## Pb2HgSnTe4 (P4mm)
HSE results
unit cell volume: 258.5 Å³
number of atoms in the cell: 8

## ordered Sn0.2Ge0.8Se (I4/mmm)
GGA-PBE results
cell volume (20 atoms): 478.9 Å³
volume per atom: 23.94 Å³

## MgCu5 (P6/mmm)
mBEEF results
unit-cell volume (Z = 1): 80.48 Å³

## KB15N15(N3) (Pm)
r2SCAN+rVV10 results
conventional cell volume (34 atoms): 344.1 Å³
volume per atom: 10.12 Å³

## ScCo6SiP3 (P-6m2)
r²SCAN results
conventional cell volume (11 atoms): 125.9 Å³
volume per atom: 11.45 Å³

## MoNiSi (F-43m)
GGA-PBEsol results
volume of the conventional unit cell (Z = 4): 170.3 Å³

## Ti2Ni (Fmmm)
EAM (force field) results
cell volume V (Z = 4): 184.3 Å³
volume per atom: 15.36 Å³

## Na5LiC6 (Imm2)
GGA-PBEsol results
unit cell volume (24 atoms): 397.2 Å³
volume per atom: 16.55 Å³

## Ca3MgBi2I2 (Cc)
r²SCAN results
unit cell volume: 1130 Å³
number of atoms in the cell: 32

## MgCd2Hg2O5 (C2/m)
r²SCAN results
cell volume V: 261.7 Å³
number of atoms in the cell: 20

## ZrSn2S6 (R-3)
MACE-MPA-0+D3(BJ) (machine-learned potential) results
unit cell volume (hexagonal axes): 601.1 Å³
number of atoms in the cell: 27

## tungsten monophosphide (WP) (I41/amd)
MACE-MPA-0 (machine-learned potential) results
unit cell volume: 240.2 Å³
number of formula units Z: 8

## Mg3Al5 (P2/m)
r²SCAN results
unit cell volume (Z = 1): 144.2 Å³

## Sr2Pt (R-3m)
optB86b-vdW results
cell volume V (hexagonal axes): 334.0 Å³
number of formula units Z: 3

## MgZnSSe (P3m1)
MACE-MPA-0 (machine-learned potential) results
unit cell volume (4 atoms): 94.15 Å³

## InAl3AsSb3 (Cm)
SevenNet-0 (machine-learned potential) results
unit cell volume: 474.4 Å³
number of atoms in the cell: 16

## AgCu2Sb (P-6m2)
GGA-PBEsol results
unit cell volume: 69.39 Å³
number of formula units Z: 1

## Ca2LaTaO6 (R-3)
GGA-PBEsol results
unit cell volume (hexagonal axes, 30 atoms): 428.2 Å³
volume per atom: 14.27 Å³

## Mo2Co3Al (Cmmm)
PET-OMat-S (machine-learned potential) results
cell volume (Z = 2): 150.7 Å³
volume per atom: 12.56 Å³

## Fe2Co2Al (R-3m)
MACE-MPA-0 (machine-learned potential) results
unit cell volume (hexagonal axes, Z = 3): 176.1 Å³

## MgTi3Ir2NiIn2 (Amm2)
HSE12s results
unit cell volume: 289.3 Å³
number of formula units Z: 2
volume per atom: 16.07 Å³

## β-As2Te3 (R-3m)
HSE06+D3(BJ) results
volume of the unit cell (hexagonal axes, 15 atoms): 389.8 Å³

## RbNa2Ag3As2 (R-3m)
r2SCAN+rVV10 results
volume of the conventional unit cell (hexagonal axes, Z = 3): 583.0 Å³

## Nb4SiC2 (Cmcm)
r²SCAN results
conventional cell volume: 381.9 Å³
number of atoms in the cell: 28

## CaLaIr (I4mm)
rSCAN results
unit cell volume (6 atoms): 174.2 Å³

## CaRhF7 (Imma)
r²SCAN results
cell volume V: 622.8 Å³
number of atoms in the cell: 36

## AlAsS4 (I-4)
SCAN+rVV10 results
unit cell volume (12 atoms): 279.4 Å³

## ScRhAgIn (F-43m)
r²SCAN results
unit cell volume (16 atoms): 283.7 Å³

## GaAl2AsSb2 (Cm)
PET-OMat-S (machine-learned potential) results
cell volume V: 333.7 Å³
number of formula units Z: 2
volume per atom: 27.81 Å³

## Ru2NiAl3 (P4/mmm)
AM05 results
cell volume (Z = 1): 76.42 Å³

## tetragonal magnesium dihydride
HSE06+D3 results
unit-cell volume (6 atoms): 57.54 Å³

## GaAl3N4 (P-43m)
GGA-PBE results
conventional cell volume: 87.37 Å³
number of formula units Z: 1
volume per atom: 10.92 Å³